Calculated properties

Crystal; Symmetry; Theory; Net moment [μB per atom]
Y2CoPt3Ge4; P-4m2; r2SCAN; 0.00
UCo; I2₁3, no. 199; r2SCAN; 0.00
BaSrPbMn₂Al₉O₂₀; P1, no. 1; r2SCAN+U; 0.00
HfCo₄As₂; P4₂/mnm, no. 136; r2SCAN; 0.00